{"formula": "tetragonal Ni₂Sr₃O₆", "sg": "#139", "xc": "Meep, on r²SCAN", "wire grid polarizer contrast ratio at 365 nm [dB]": 4.6, "wire grid polarizer transmission (365 nm) [%]": 73}
{"formula": "Ti2GaSi3", "sg": "C2", "xc": "Meep, on r²SCAN", "wire grid polarizer contrast ratio at 365 nm [dB]": 40.9, "wire grid polarizer transmission (365 nm) [%]": 62}
{"formula": "orthorhombic ZnBa₄O", "sg": "#63", "xc": "Meep, on r²SCAN", "wire grid polarizer contrast ratio at 365 nm [dB]": 5.2, "wire grid polarizer transmission (365 nm) [%]": 51}
{"formula": "monoclinic W₃Ta₂Si₁₀", "sg": "#12", "xc": "Meep, on r²SCAN", "wire grid polarizer contrast ratio at 365 nm [dB]": 54.6, "wire grid polarizer transmission (365 nm) [%]": 56}
{"formula": "trigonal CuGe₃Si", "sg": "#164", "case": "gap: HSE06, wavelength: 365, period: 100, width: 30, height: 150", "xc": "Meep, on r²SCAN", "wire grid polarizer contrast ratio at 365 nm [dB]": 55.4, "wire grid polarizer transmission (365 nm) [%]": 56}
{"formula": "CaW2B6", "sg": "Immm", "case": "gap: HSE06, wavelength: 365, period: 100, width: 30, height: 150", "xc": "Meep, on PBEsol", "wire grid polarizer contrast ratio at 365 nm [dB]": 25.5, "wire grid polarizer transmission (365 nm) [%]": 66}
{"formula": "hexagonal titanium monosulfide (TiS)", "sg": "#187", "xc": "Meep, on r²SCAN", "wire grid polarizer contrast ratio at 365 nm [dB]": 21.6, "wire grid polarizer transmission (365 nm) [%]": 65}